crystal	space group	method	product of resistivity and electron mean free path along the least favourable axis [×10⁻¹⁶ Ω m²]
Y₂IrGe	P2₁/m	DFT-r2SCAN	33.6